With r2SCAN+U, we obtain for Li4CuWO6 (C2) an other spins edge below the valence band top of 0.35 eV and an other spins edge above the conduction band bottom of 1.10 eV.

Calculations on Bi6CoO8(SO4)2 (C2) with r2SCAN+U yield an other spins edge below the valence band top of 0.49 eV and an other spins edge above the conduction band bottom of 0.03 eV.

With r2SCAN+U, we obtain for YCrF5 (P21/c) an other spins edge below the valence band top of 4.11 eV and an other spins edge above the conduction band bottom of 0.18 eV.

With r2SCAN, we obtain for Ce8VS17 (C2/m) an other spins edge below the valence band top of 0.32 eV and an other spins edge above the conduction band bottom of 0.23 eV.

With r2SCAN+U, we obtain for RbK2PuBr6 (P21/c) an other spins edge below the valence band top of 1.13 eV and an other spins edge above the conduction band bottom of 1.71 eV.

With r2SCAN+U, we obtain for SrVO(PO4) (C2/c) an other spins edge below the valence band top of 3.15 eV and an other spins edge above the conduction band bottom of 1.29 eV.

With r2SCAN+U, we obtain for BaCuZn2F8 (P-1) an other spins edge below the valence band top of 0.33 eV and an other spins edge above the conduction band bottom of 1.60 eV.

With r2SCAN+U, we obtain for Cs2PuB2O7 (C2/c) an other spins edge below the valence band top of 0.04 eV and an other spins edge above the conduction band bottom of 0.56 eV.

Calculations on CsTlMoBr6 (P-31c) with r2SCAN+U+rVV10 yield an other spins edge below the valence band top of 0.77 eV and an other spins edge above the conduction band bottom of 2.74 eV.

Calculations on Al2CrCl8 (Pca21) with r2SCAN+U+rVV10 yield an other spins edge below the valence band top of 1.84 eV and an other spins edge above the conduction band bottom of 1.87 eV.